Compound  Symmetry  Case  Theory  Calculated minimum vertical band gap [eV]  experiment
BiLu2AsO8  C2, no. 5  -  DFT-HSE06  3.105  -
In3Sc2YN6  P3m1, no. 156  -  DFT-PBEsol  1.607  -
Ag2Se  Cmcm  on the lattice of Ag2S  GW (G0W0@r2SCAN)  1.448  unstrained Ag2Se (P212121): band gap 0.08 eV (293 K)
yttrium orthoniobate  P2/c, no. 13  -  TPSS  3.869  YNbO4 (C2/c): optical gap 4.3 eV (luminescence excitation spectrum)